DFT results

Task: estimate the DFT-HSE06 result for TiCu intermetallic (space group Pmma) (remark: doubtful: it relaxed to a cell whose proportions differ from the given one's by over 8%).
Answer: volume of the conventional unit cell (Z = 2) 58.19 Å³

Task: estimate the WC result for the lanthanum scandium indium nitride La2ScInN (space group P4/mmm).
Answer: volume of the conventional unit cell 117.1 Å³ and number of atoms in the cell 5

Task: estimate the HISS result for the manganese tin germanide Mn2SnGe (space group I4mm) (remark: doubtful: the run may have ended in a false, metastable or unconverged electronic or spin state).
Answer: cell volume 118.5 Å³ and number of formula units Z 2

Task: estimate the DFT-r2SCAN result for Co2Ge2Si (space group P-3m1).
Answer: unit-cell volume 64.20 Å³ and number of atoms in the cell 5

Task: estimate the DFT-r2SCAN result for alpha-ThSi2-type LaGe2.
Answer: unit cell volume (12 atoms) 289.3 Å³

Task: estimate the r2SCAN+rVV10 result for Ca3Cr2Si3O12 (space group Ia-3d).
Answer: unit cell volume (160 atoms) 1715 Å³

Q: What does DFT-r2SCAN give for Ca3Lu2Ni2 intermetallic (space group Cmmm)?
A: The unit cell volume (14 atoms) is 394.5 Å³.

Task: estimate the SevenNet-0 (machine-learned potential) result for β-berlinite (AlPO4).
Answer: conventional cell volume 262.1 Å³ and number of formula units Z 3

Task: estimate the DFT-r2SCAN result for the holmium zirconium nitride Ho3ZrN4 (space group Cmmm).
Answer: cell volume (16 atoms) 217.3 Å³

Task: estimate the MS2 result for ordered Ga0.25Al0.75P0.25As0.75 (space group Pmm2).
Answer: unit cell volume 178.7 Å³ and number of atoms in the cell 8

Q: What does DFT-r2SCAN give for Sc6GeC2S3 (space group C2/m)?
A: The volume of the unit cell is 400.8 Å³ and the number of formula units Z is 2.

Q: What does DFT-HSE06 give for SnSiO4 (space group F-43m)?
A: The unit-cell volume is 530.5 Å³ and the number of atoms in the cell is 24.

Task: estimate the DFT-r2SCAN result for Li2GeTeO6 (space group C2).
Answer: cell volume V (Z = 2) 214.2 Å³

Q: What does DFT-PBE give for the magnesium tin nitride MgSnN2 (space group P3m1)?
A: The unit cell volume (4 atoms) is 57.77 Å³ and the volume per atom is 14.44 Å³.

Q: What does PET-OMat-S (machine-learned potential) give for rock-salt InN?
A: The unit cell volume (Z = 4) is 104.8 Å³.

Q: What does PBE+D3(BJ) give for GeSSe (space group P-3m1)?
A: The cell volume (6 atoms) is 125.0 Å³.

Q: What does MACE-MPA-0 (machine-learned potential) give for the tantalum sulfide Ta2S5 (space group Pmm2)?
A: The unit cell volume is 316.6 Å³, the number of formula units Z is 2 and the volume per atom is 22.62 Å³.

Q: What does r2SCAN+rVV10 give for BaMnPF (space group P4/nmm)?
A: The cell volume is 162.6 Å³ and the number of atoms in the cell is 8.

Q: What does DFT-PBE give for the tantalum nitride TaN (space group P6_3/mmc)?
A: The cell volume V (4 atoms) is 43.63 Å³.

Task: estimate the EAM (force field) result for PtAg intermetallic (space group P4/mmm).
Answer: unit cell volume 30.63 Å³, number of atoms in the cell 2 and volume per atom 15.31 Å³

Q: What does SevenNet-l3i5 (machine-learned potential) give for cubic SrZrO3?
A: The volume of the unit cell (5 atoms) is 73.95 Å³.

Task: estimate the DFT (LDA) result for the hafnium niobium carbide HfNbC2 (space group P4/mmm).
Answer: unit cell volume 45.28 Å³ and number of atoms in the cell 4

Task: estimate the DFT-r2SCAN result for Sc5Ru (space group C2/m).
Answer: volume of the conventional unit cell (12 atoms) 266.6 Å³

Task: estimate the PET-OMAD-S (machine-learned potential) result for ordered BeSiP1.5As0.5 (space group C2).
Answer: conventional cell volume (16 atoms) 272.3 Å³ and volume per atom 17.02 Å³

Q: What does r2SCAN+rVV10 give for CaSc4In2S8 (space group Pm)?
A: The volume of the unit cell (15 atoms) is 340.9 Å³.

Task: estimate the DFT-PBEsol result for the calcium beryllium phosphide CaBe2P2 (space group P-3m1).
Answer: cell volume 77.94 Å³ and number of formula units Z 1

Q: What does DFT-r2SCAN give for Pb4S3Te (space group C2/m)?
A: The unit-cell volume is 456.7 Å³, the number of formula units Z is 2 and the volume per atom is 28.55 Å³.

Task: estimate the DFT-PBEsol result for Ag2Li3Cl4Br (space group R3m).
Answer: conventional cell volume (hexagonal axes) 700.4 Å³ and number of atoms in the cell 30

Q: What does MACE-MPA-0 (machine-learned potential) give for B1 ErS (remark: not the ground state)?
A: The conventional cell volume (8 atoms) is 163.0 Å³.

Task: estimate the DFT-r2SCAN result for PtSn2 intermetallic (space group Pnnm).
Answer: volume of the unit cell (Z = 2) 141.4 Å³

Q: What does r2SCAN+rVV10 give for KBa2Bi2O7 (space group I4mm)?
A: The volume of the conventional unit cell (24 atoms) is 400.8 Å³ and the volume per atom is 16.70 Å³.

Q: What does MACE-MPA-0+D3(BJ) (machine-learned potential) give for Mg3Zn2Se5 (space group I4/mmm)?
A: The cell volume is 386.9 Å³ and the number of formula units Z is 2.